Computed values

Calculations on CoRhSi4 (space group I422) with DFT-PBEsol yield a unit cell volume (Z = 2) of 155.3 Å³ and a volume per atom of 12.94 Å³. With r²SCAN-L, we obtain for SnPbAuI7 (space group P1) a volume of the conventional unit cell (Z = 1) of 402.2 Å³. Calculations on NaPd2H2 (space group I4/mmm) with DFT-r2SCAN yield a volume of the unit cell of 137.5 Å³, a number of formula units Z of 2 and a volume per atom of 13.75 Å³. With DFT-r2SCAN, we obtain for Rh4Pt4Sn (space group I4/mmm) a volume of the conventional unit cell (Z = 2) of 269.8 Å³.